- B$_8$Mg$_3$Sc in P6/mmm: LDA (remark: doubtful: it includes the strain energy of another functional's geometry) energy of mixing from MgB2 and ScB2 in the P6/mmm structure -12.99 meV/atom